Computed values

r²SCAN+U run on corundum-type In2O3 in R-3c finished: r2SCAN+U BTE 4ph share of heat-carrying phonon scattering at T = 300 K = 4.2 %